DFT results

Calculations on Sr2CaMg [Imm2, #44] with r²SCAN yield a field gradient Vzz (Ca) of 1.03 ×10²¹ V/m², a field gradient's asymmetry (Ca) of 0.05, a quadrupole coupling size (Ca) of 1.02 MHz, a highest NQR line (Ca) of 0.218 MHz, a field gradient Vzz (Mg) of -0.43 ×10²¹ V/m² and a field gradient's asymmetry (Mg) of 0.18. With r²SCAN, we obtain for Sc4Ta2Ga3C3 [C2/c] a field gradient Vzz (Ta) of 6.80 ×10²¹ V/m², a field gradient's asymmetry (Ta) of 0.03, a quadrupole coupling size (Ta) of 522 MHz and a highest NQR line (Ta) of 112 MHz.